Ti2CoAl [Cm], vanadium substituting for titanium (3-fold site), substitution level 1/18 | SevenNet-0 (machine-learned potential) | substitutional energy: 0.48 eV